Calculated properties

ZnHfN2 (P3m1) by derived from HSE06, and from the study of doping limits (r²SCAN, against HSE06's band edges) → separation of the n-type and p-type Fermi-level pinning energies 1.06 eV
LiGe₂SiP₃ (Pmc2₁, orthorhombic) by derived from HSE06, and from the study of doping limits (r²SCAN, against HSE06's band edges) → separation of the n-type and p-type Fermi-level pinning energies 0.52 eV